Computed values

Sc2RhIrAl4 (Amm2, orthorhombic) | r2SCAN meta-GGA | closest Ir–Al contact distance 2.51 Å | closest Rh–Al contact distance 2.51 Å | closest Sc–Rh contact distance 2.66 Å | closest Sc–Ir contact distance 2.69 Å